A-site-ordered perovskite DyCu₃Fe₄O₁₂ (at 300 kelvin) was studied in r2SCAN+U, where its κ_lat without phonon-isotope scattering equals 3.1 W m⁻¹ K⁻¹, its isochoric volumetric heat capacity equals 3.18 MJ/(m³ K), its anharmonic linewidth/frequency (heat-capacity-weighted, %) equals 3.2 and its cubic-to-harmonic force ratio in percent at classical thermal displacements equals 14.